Crystal; Symmetry; Theory; Result
rucklidgeite (Bi2PbTe4); -; r²SCAN+rVV10; volume of the conventional unit cell (hexagonal axes, Z = 3) 740.9 Å³
Rh2PdZn3; P4/mmm; r2SCAN; "volume of the unit cell 80.87 Å³; number of formula units Z 1"
GaB3As4; Pmm2; revTPSS; "volume of the conventional unit cell 125.4 Å³; number of atoms in the cell 8"
Rh3CoRu4; P2/m; PBEsol; "cell volume 104.3 Å³; number of formula units Z 1"